Calculations on V$_{4}$ZnGeN$_{2}$ (No. 187) with r2SCAN meta-GGA yield a formation energy per atom of -0.77 eV atom⁻¹.

With HSE06+SOC, we obtain for p-type conduction in ordered HfSe$_{0.5}$S$_{1.5}$ (No. 164) a 600 K Seebeck coefficient when doped to 1e+18 carriers per cubic centimeter of 645 uV/K, a 600 K Seebeck coefficient when doped to 1e+19 carriers per cubic centimeter of 447 uV/K, a 600 K Seebeck coefficient when doped to 1e+20 carriers per cubic centimeter of 253 uV/K and a 600 K Seebeck coefficient when doped to 1e+21 carriers per cubic centimeter of 84 uV/K.

With r2SCAN meta-GGA, we obtain for a (0 0 1)-oriented ordered Hf$_{0.875}$Zr$_{0.125}$O$_{2}$ surface (No. 1) (top layer 2 O, then 2 O, 2 Hf, 2 Hf, 2 O, 2 O, 2 O, 2 O and 2 Hf, from the bulk band edges) a surface IP of 7.92 eV.

Calculations on electrons in TbSb (Fm-3m) with r2SCAN+SOC (remark: The undoped crystal's own electrons and holes change the coefficient by 10 μV/K or more up to 10²⁰ per cm³ at 300 K, up to 10²¹ at 600 K and up to 10²¹ at 900 K, and the second set's often at heavier doping and lower temperature too. Those values hang on the overlap, and on giving electrons and holes the same relaxation time. r2SCAN can close a real gap. In the DFT code and without spin-orbit coupling, HSE06 gives these bands no gap) yield a maximum S²σ/τ at 300 K of 1.4 ×10¹⁰ W/(m K² s), a maximum S²σ/τ at 600 K of 5.4 ×10¹⁰ W/(m K² s) and a maximum S²σ/τ at 900 K of 12 ×10¹⁰ W/(m K² s).

Calculations on Li$_{8}$N$_{2}$Se (No. 109) with r2SCAN meta-GGA (remark: signs depend on the cell's orientation) yield a r$_{13}$^el of 0.16 pm/V, a r$_{33}$^el of -0.71 pm/V and a r$_{51}$^el of 0.16 pm/V.

Calculations on ZnSnTeO$_{6}$ (No. 163) with r2SCAN shifted to the HSE06 gap yield an E$_{onset}$ (direct absorption, α = 1/μm) of 3.60 eV, a computed onset–gap separation (E$_{onset}$ − E$_{gap}$) of 0.27 eV, an E$_{onset}$ (direct absorption, α = 10/μm) of 5.23 eV, an α$_{direct}$ at λ = 589 nm of 0.00 per μm and an ideal solar cell efficiency for a 0.5 μm thick absorber with direct absorption only of 0.8 %.

With GGA-PBEsol, we obtain for Fe$_{2}$B$_{3}$ (No. 63) a lowest Γ-point phonon frequency excluding acoustic modes (imaginary reported as negative) of 120.9 1/cm.

Calculations on cubic Na$_{2}$S (110) on tetragonal SnO$_{2}$ (110), coincidence cell 3 with r2SCAN+rVV10 yield a work of separation W$_{sep}$ of 0.926 J m-2, a shortest distance across the interface of 2.29 Å and an interfacial dipole energy of -1.98 eV.